DFT results

Compound & Symmetry & Case & Functional & Calculated band-gap energy [eV] \\
\hline
delafossite copper(I) aluminate & R-3m, rhombohedral & - & DFT-HSE06 & 3.5 \\
rutile-type tungsten(IV) oxide & - & pressure: 4.5 GPa & optB88-vdW & 0.0 \\
tetragonal Al1 P1 Pt5 & P4/mmm, tetragonal & - & DFT-PBEsol & 0.0 \\
hexagonal O12 Se2 Tl1 V3 & P63, hexagonal & - & r²SCAN+rVV10 & 2.8 \\
tetragonal Ca1 Ga2 Mg1 Ni1 & P4/mmm, tetragonal & - & DFT-PBEsol & 0.0 \\
tetragonal F8 In1 Li5 & I-4m2, tetragonal & - & HISS & 9.0 \\
Sr2AsI & R-3m & - & r²SCAN+SOC & 1.8 \\
orthorhombic Ir1 Os5 & Amm2, orthorhombic & - & DFT (LDA) & 0.0 \\